Simulation summary

r²SCAN predicts that orthorhombic AuYSrSi3 [Fmmm, No. 69] has a mean Bader charge (Sr) of 1.35 e, a mean Bader charge (Y) of 1.75 e, a mean Bader charge (Au) of -1.71 e and a mean Bader charge (Si) of -0.46 e.